Computed values

When TiGeTe6 (C2/m) is calculated with HSE06 + SOC, the S (undoped, τ ∝ 1/DOS, 300 K) is -336 μV/K, the S (undoped, τ ∝ 1/DOS, 600 K) is -63 μV/K and the S (undoped, τ ∝ 1/DOS, 900 K) is 19 μV/K.
When Ag2HgSnSe2S2 (Fmm2) is calculated with r²SCAN + SOC (remark: The undoped crystal's own electrons and holes change the coefficient by 10 μV/K or more up to 10¹⁹ per cm³ at 300 K, up to 10²⁰ at 600 K and up to 10²⁰ at 900 K, and the second set's often at heavier doping and lower temperature too. Those values, of which some even have their sign reversed, hang on the gap, and on giving electrons and holes the same relaxation time. r2SCAN usually makes a gap too narrow. HSE06 gives these bands a gap of 0.59 eV), the S (undoped, τ ∝ 1/DOS, 300 K) is -85 μV/K, the S (undoped, τ ∝ 1/DOS, 600 K) is -50 μV/K and the S (undoped, τ ∝ 1/DOS, 900 K) is -39 μV/K.